Calculated properties

r2SCAN meta-GGA gives KLaTe2 in R-3m a formation energy per atom of -1.77 eV atom⁻¹.
DFT (PBE) predicts that cadmium manganite in No. 88 has a formation energy per atom of -1.49 eV atom⁻¹.
HSE06 hybrid DFT predicts that ZnCN2 in I-42d has a formation energy per atom of -0.09 eV atom⁻¹.
r²SCAN+rVV10 gives Cs2PtI4 in P4/mmm a formation energy per atom of -1.07 eV atom⁻¹.
r2SCAN meta-GGA predicts that LiBaSb in P63/mmc has a formation energy per atom of -1.15 eV atom⁻¹.
r2SCAN meta-GGA predicts that half-Heusler TiIrSb in No. 216 has a formation energy per atom of -0.94 eV atom⁻¹.
DFT (PBEsol) gives TaInS2 in P-6m2 a formation energy per atom of -0.96 eV atom⁻¹.
vdW-DF3-opt2 gives La2GeI2 in R-3m a formation energy per atom of -1.30 eV atom⁻¹.
r2SCAN meta-GGA gives Ca2 H6 Rh1 in No. 123 a formation energy per atom of -0.65 eV atom⁻¹.
r²SCAN+rVV10 gives sulfur dioxide in No. 92 a formation energy per atom of -1.06 eV atom⁻¹.
r2SCAN meta-GGA gives CuTlGe2P4 in I-4 a formation energy per atom of -0.07 eV atom⁻¹.
r2SCAN meta-GGA gives AlO(OH) in Pmn21 a formation energy per atom of -2.48 eV atom⁻¹. As measured, AlO(OH) (boehmite, Cmcm) has a formation enthalpy of -985.3 kJ/mol, or -2.553 eV/atom (298 K).
r2SCAN meta-GGA predicts that Cs2 O13 W3 Y2 in No. 63 (spin polarisation off) has a formation energy per atom of -2.69 eV atom⁻¹.
r2SCAN meta-GGA gives Be1 Si2 Ti1 in No. 139 a formation energy per atom of -0.30 eV atom⁻¹.
DFT-LDA gives lithium cyanamide in No. 139 a formation energy per atom of -0.85 eV atom⁻¹.
r2SCAN meta-GGA predicts that SrPaPd2P2 in P-3m1 has a formation energy per atom of -1.15 eV atom⁻¹.
r2SCAN meta-GGA predicts that Al1 Ge3 Si6 in No. 119 has a formation energy per atom of 0.05 eV atom⁻¹.
rSCAN predicts that Ca1 O4 Sr3 in No. 221 (remark: doubtful: it includes the strain energy of another functional's geometry) has a formation energy per atom of -3.04 eV atom⁻¹.
r2SCAN meta-GGA gives Ge1 Na2 Sn1 in No. 1 a formation energy per atom of -0.16 eV atom⁻¹.
r2SCAN meta-GGA predicts that Li1 Ni2 O6 Te1 in No. 146 has a formation energy per atom of -1.32 eV atom⁻¹.
r2SCAN meta-GGA gives Ge1 Hf1 Pt1 in No. 189 a formation energy per atom of -0.91 eV atom⁻¹.
optB86b-vdW gives K1 N1 Sn1 in No. 186 a formation energy per atom of -0.17 eV atom⁻¹.
r²SCAN+rVV10 predicts that Ga1 Ir1 Ti1 in No. 194 has a formation energy per atom of -0.76 eV atom⁻¹.
DFT (PBE) predicts that Ir1 Ta1 in No. 123 has a formation energy per atom of -0.60 eV atom⁻¹.